Calculated properties

crystal  symmetry  method  C_abs/V of a small sphere in water (400–700 nm) [μm²/μm³]  C_abs/V of a small sphere in water (700–1350 nm) [μm²/μm³]
AlZn3Ca2  Fmmm  r²SCAN  38  3.2
CuRuO4  I41/a  r2SCAN+U+rVV10  15  6.2
UKS2  R-3m  r2SCAN+rVV10  4.7  12
AuMg6Li2  P-3m1  r²SCAN  12  4.1
Ir3NbTi4  Pmmm  r²SCAN  11  3.1
Ni2ScSb2  P4/nmm  r²SCAN  17  5.1
Ni4CuAl3  P4/mmm  r²SCAN  25  5.7
Ga8InZn6  R-3  r²SCAN  4.2  1.3
Cu4PdYb  F-43m  r²SCAN  21  3.8
Au2La3O  C2/c  r²SCAN  32  7.7
GaNi3Nb2  P6_3/mmc  r²SCAN  12  3.9
YLa2SrS4  P2/m  r²SCAN  34  24